formula & space group & method & remark & result \\
\hline
Cu2HgSnSeTe3 & Cm & PBEsol & - & unit cell volume 449.2 Å³; number of formula units Z 2 \\
SnBr2 & C2/m & vdW-DF-cx & - & cell volume 556.6 Å³; number of atoms in the cell 18 \\
Na3LiI4 & P-43m & PBE & - & unit cell volume 339.8 Å³; number of formula units Z 1 \\
HfSSe & P3m1 & PBE+D3(BJ) & doubtful & volume of the conventional unit cell 68.59 Å³; number of atoms in the cell 3 \\
rock salt SnTe & Fm-3m & PBE & - & unit cell volume (8 atoms) 266.8 Å³ \\
LuYAl2O6 & P-3m1 & PBEsol & - & volume of the unit cell (10 atoms) 113.7 Å³ \\
Ru3Al2B2 & Cmmm & TM & - & cell volume 155.1 Å³; number of atoms in the cell 14 \\
Cs3W2Br9 & R3m & r²SCAN+rVV10 & - & conventional cell volume (hexagonal axes, Z = 3) 1365 Å³ \\
CuAg7 & R-3m & r2SCAN & - & volume of the unit cell (hexagonal axes, 24 atoms) 398.4 Å³ \\
TaOsSi & P-62m & r2SCAN & - & volume of the unit cell 132.8 Å³; number of formula units Z 3; volume per atom 14.75 Å³ \\
antifluorite Na2O & - & MACE-MPA-0 (machine-learned potential) & - & conventional cell volume 174.7 Å³; number of formula units Z 4 \\
In2AlGaO6 & Cm & MACE-MPA-0 (machine-learned potential) & - & unit cell volume 250.5 Å³; number of atoms in the cell 20 \\
SnHfGe2O7 & C2 & r2SCAN & - & unit-cell volume (22 atoms) 297.9 Å³ \\
Li12Mg5Al12 & I-43m & r2SCAN & - & cell volume V 1028 Å³; number of formula units Z 2 \\
ZrTi3Te12 & Cm & r²SCAN+D3(BJ) & - & unit-cell volume 886.5 Å³; number of formula units Z 2 \\
CoNi2Pd & I-4m2 & PET-OMat-S (machine-learned potential) & - & unit cell volume 96.09 Å³; number of formula units Z 2; volume per atom 12.01 Å³ \\
InAl3As4 & Amm2 & LDA & - & unit cell volume 376.6 Å³; number of formula units Z 2 \\
B19 TiPt & Pmma & r²SCAN+rVV10 & - & cell volume (Z = 2) 61.33 Å³; volume per atom 15.33 Å³ \\
CsW3O9 & P6/mmm & PBEsol & - & cell volume V (Z = 1) 182.6 Å³ \\
Hf2Pd2Hg & P4/mbm & r2SCAN & - & unit cell volume 187.1 Å³; number of atoms in the cell 10 \\
Cu2CrInO4 & C2/m & PBEsol & not the ground state & unit-cell volume 194.1 Å³; number of atoms in the cell 16 \\
RuCuTi2 & P4/mmm & PBEsol & - & volume of the conventional unit cell 56.16 Å³; number of atoms in the cell 4 \\
TiTeF8 & P21/c & r²SCAN+rVV10 & - & conventional cell volume 555.6 Å³; number of atoms in the cell 40 \\
FeAl2Si2 & C2/m & r2SCAN & - & cell volume V (20 atoms) 278.4 Å³ \\